Calculated properties

Formula  Space group  Method  Result
SbTe₂  C2/m  r2SCAN+rVV10  volume of the unit cell 822.7 Å³; number of atoms in the cell 24; volume per atom 34.28 Å³
SiGe₅N₈  Pm  DFT-PBEsol  unit cell volume 168.7 Å³; number of formula units Z 1
monoclinic copper germanium sulfide  Cc  hybrid DFT (HSE06)  cell volume (Z = 4) 446.2 Å³
BaPd₂SnSb  P4/nmm  DFT (r2SCAN)  unit-cell volume 243.6 Å³; number of formula units Z 2
MgHgTe₂  I4̄2d  PET-OMAD-S (machine-learned potential)  volume of the unit cell (16 atoms) 543.2 Å³; volume per atom 33.95 Å³
MgCdSTe  R3m  DFT (r2SCAN)  cell volume (hexagonal axes) 346.0 Å³; number of formula units Z 3; volume per atom 28.83 Å³
BaPt₄Ga  F4̄3m  DFT (r2SCAN)  unit cell volume 464.1 Å³; number of formula units Z 4; volume per atom 19.34 Å³
GaAl₇  R3̄m  DFT (LDA)  volume of the unit cell (hexagonal axes) 387.6 Å³; number of formula units Z 3